DFT results

orthorhombic BaCu₂O₃ in Cmmm, No. 65; HSE06; maximum IR mode intensity calculated with HSE06: 1117 km/mol per formula unit; volume-normalized sum of all IR mode intensities calculated with HSE06: 37.20 km/mol per Å³; fraction of the total IR intensity in the strongest line (HSE06): 33 %; HSE06 maximum zone-center phonon frequency without the non-analytical term correction: 590 cm^-1